Calculated properties

With r2SCAN+rVV10 with HSE06 band edges, we obtain for Mo0.75W0.25Te2 on PtSe2 (remark: this method failed a lab check: barrier for holes) a valence band offset (PtSe₂ relative to Mo₀.₇₅W₀.₂₅Te₂) of -0.703 eV.

With r2SCAN+rVV10 with HSE06 band edges, we obtain for monolayer WTe₂ stacked on monolayer SnS (remark: this method failed a lab check: barrier for holes) a valence band offset (SnS relative to WTe₂) of -0.306 eV.

With r2SCAN+rVV10 with HSE06 band edges, we obtain for PtSeTe on WTeS (remark: this method failed a lab check: barrier for holes) a valence band offset (WTeS relative to PtSeTe) of -1.076 eV.

Calculations on monolayer MoSeS stacked on monolayer HfNCl with r2SCAN+rVV10 with HSE06 band edges (remark: this method failed a lab check: barrier for holes) yield a valence band offset (HfNCl relative to MoSeS) of -1.17 eV.

With r2SCAN+rVV10 with HSE06 band edges, we obtain for monolayer ZrSeS stacked on monolayer MoTe₂ (remark: this method failed a lab check: barrier for holes) a valence band offset (MoTe₂ relative to ZrSeS) of 1.024 eV.

With r2SCAN+rVV10 with HSE06 band edges, we obtain for monolayer PbO stacked on monolayer WS₂ (remark: this method failed a lab check: barrier for holes) a valence band offset (WS₂ relative to PbO) of -0.351 eV.

Calculations on MgAl2S4 on ZrSe3 with r2SCAN+rVV10 with HSE06 band edges (remark: this method failed a lab check: barrier for holes) yield a valence band offset (ZrSe₃ relative to MgAl₂S₄) of 0.153 eV.

With r2SCAN+rVV10 with HSE06 band edges, we obtain for monolayer HfNBr stacked on monolayer BiOI (remark: this method failed a lab check: barrier for holes) a valence band offset (BiOI relative to HfNBr) of 0.0622 eV.

With r2SCAN+rVV10 with HSE06 band edges, we obtain for MoTeSe on HfSe2 (remark: this method failed a lab check: barrier for holes) a valence band offset (HfSe₂ relative to MoTeSe) of -0.093 eV.

With r2SCAN+rVV10 with HSE06 band edges, we obtain for WSi2N4 on PbI2 (remark: this method failed a lab check: barrier for holes) a valence band offset (PbI₂ relative to WSi₂N₄) of -1.11 eV.

With r2SCAN+rVV10 with HSE06 band edges, we obtain for monolayer Bi₂Se₃ stacked on monolayer MoS₂ (remark: this method failed a lab check: barrier for holes) a valence band offset (MoS₂ relative to Bi₂Se₃) of 0.0684 eV.

Calculations on monolayer TeO₂ stacked on monolayer HfNBr with r2SCAN+rVV10 with HSE06 band edges (remark: this method failed a lab check: barrier for holes) yield a valence band offset (HfNBr relative to TeO₂) of -0.376 eV.

Calculations on monolayer WSTe stacked on monolayer MoTeS with r2SCAN+rVV10 with HSE06 band edges (remark: unreliable, as it has next to no gap; this method failed a lab check: barrier for holes) yield a valence band offset (MoTeS relative to WSTe) of -1.15 eV.

With r2SCAN+rVV10 with HSE06 band edges, we obtain for monolayer WSTe stacked on monolayer Mo₀.₅W₀.₅S₂ (remark: this method failed a lab check: barrier for holes) a valence band offset (Mo₀.₅W₀.₅S₂ relative to WSTe) of -1.39 eV.

With r2SCAN+rVV10 with HSE06 band edges, we obtain for monolayer PbO stacked on monolayer MoSe₂ (remark: this method failed a lab check: barrier for holes) a valence band offset (MoSe₂ relative to PbO) of -0.0865 eV.

Calculations on monolayer Mo₀.₅W₀.₅S₂ stacked on monolayer MoSe₂ with r2SCAN+rVV10 with HSE06 band edges (remark: this method failed a lab check: barrier for holes) yield a valence band offset (MoSe₂ relative to Mo₀.₅W₀.₅S₂) of 0.473 eV.